| Crystal | Space group | Theory | Remark | Result | experiment |
|---|---|---|---|---|---|
| ZrS2 | I4/m | r²SCAN+rVV10 | - | E above hull 65 meV atom⁻¹; cohesive energy E_c 5.78 eV per atom; density 3.21 g/cm^3 | ZrS2 (P-3m1): cohesive energy 5.98 eV per atom (heats of formation); ZrS2 (hexagonal, P-3m1): density 3.82 g/cm³ (298 K) |
| amorphous La90Al10 oxide | - | r²SCAN+rVV10 | a learned potential made the glass | harmonic specific heat at 500 K 0.384 J g⁻¹ K⁻¹; harmonic specific heat at 600 K 0.392 J g⁻¹ K⁻¹ | - |
| Sn5GaSr | R3m, no. 160 | r2SCAN | - | calculated band gap 0.00 eV | - |
| Sc7TiAs8 | Fm-3m | r2SCAN | - | bulk elastic modulus 96 GPa | - |
| MoSc3O6 | R-3, no. 148 | r²SCAN+U shifted to the HSE06 gap | - | long-wavelength index of refraction 2.14; optical permittivity ε_opt 4.58; refractive index at a wavelength of 589 nm 2.21; zero-frequency electronic birefringence Δn(0) 0.008; refractive-index anisotropy at 589 nm 0.013; Abbe number V_d 22 | - |
| K2SiAs2 | Ibam, no. 72 | r²SCAN+rVV10 | - | calculated lowest direct bandgap 1.61 eV | - |
| Ag9PtPd2 | P4/mmm, no. 123 | r2SCAN | - | bare conduction-electron plasma energy E_p 6.95 eV; Q_LSP (−ε′/ε″) at 633 nm 0.82; percentage of solar radiation absorbed by an opaque slab 31 %; light transmittance τ_v of a 10 nm layer 38 %; width of the photon-energy range with hyperbolic dispersion 0.00 eV; avg. Im ε_inter for λ from 800 to 2500 nm 11 | - |
| Sr2Cu3Ga2 | C2/m | r2SCAN | - | average Bader volume of Sr 20.9 Å^3; average Bader volume of Cu 20.2 Å^3; average Bader volume of Ga 22.3 Å^3 | - |